Computed values

r2SCAN predicts that cesium hexachlorocerate(IV) (P-3m1) has a theoretical density of 3.43 g/cc, an energy above the convex hull of competing phases of -93 meV/atom and a cohesive energy of 3.83 eV/atom.
PBEsol predicts that CdS (P63/mmc) has a minimum optical phonon frequency ω_min at the Γ point (imaginary modes negative) of 60.10 cm^-1.
PBEsol predicts that wurtzite AlN (P63mc) (+1.5% uniaxial strain along [11-20], other dimensions held) has an average distance from each atom to its closest neighbor of 1.900 angstrom, a shortest N nearest-neighbour distance of 1.900 angstrom and a longest N bond length in the first coordination shell of 1.911 angstrom.
r2SCAN predicts that Na2CaH4 (Cmmm) has a magnetic moment of 0.00 Bohr magnetons per atom.
HSE06 gives In2ScYN4 (R3m) a calculated min. direct gap of 2.487 eV.
r2SCAN gives CrSrNaH6 (F-43m) a ΔEf of -0.39 eV/atom.
r2SCAN predicts that SnBeHg2S4 (I-42m) has a theoretical density of 5.79 g/cc, an energy above the convex hull of competing phases of 152 meV/atom and a cohesive energy of 2.87 eV/atom.
PBEsol gives ThCr2Si2-type BaPd2As2 (I4/mmm) a unit-cell parameter a of 4.459 angstrom and a lattice parameter c of 10.41 angstrom. In experiments on it, a = 4.486, c = 10.315 Å (high-temperature form, ThCr2Si2 type).
r²SCAN+rVV10 predicts that PdLa2Se4 (I4/mmm) has a theoretical density of 6.23 g/cc, an energy above the convex hull of competing phases of 183 meV/atom, a cohesive energy of 5.00 eV/atom and a density of states at the Fermi energy of 0.97 per eV per atom.
PET-OMat-S (machine-learned potential) gives Zr3CN (R3m) a minimum optical phonon frequency ω_min at the Γ point (imaginary modes negative) of 116.7 cm^-1.
HSE06 predicts that InCuSi2As4 (P-42m) has an atomic volume of 22.4 Å³ per atom.
r2SCAN predicts that lutetium chloride (C2/m) has a theoretical density of 3.86 g/cc, an energy above the convex hull of competing phases of -1152 meV/atom and a cohesive energy of 4.62 eV/atom. When it is measured, the density is 3.98 g/cm³ (monoclinic, 298 K, X-ray density).
HSE03 gives a 2D sheet of InBi2SbTe6 (+0.5% biaxial strain in its plane) a calculated bandgap energy of 0.68 eV.
r2SCAN gives InCu2Y2 (P4/mbm) a flat-surface solar absorptance of 41 %, a LSPR quality factor −ε′/ε″ (λ = 250 nm) of 0.31, a power reflection coefficient at 250 nm of 42 % and a visible light transmittance of a film 10 nm thick of 34 %.
HSE06 predicts that CrUO9S (P2_1/c) has a calculated bandgap energy of 3.87 eV.
r²SCAN with independent particles and HSE06's gap, where absorption reaches 1 per μm predicts that rubidium tribromide (Pnnm) (remark: by direct transitions alone, 0.19 eV above the indirect gap) has a photon energy at which the absorption coefficient reaches 1 μm⁻¹ of 3.56 eV.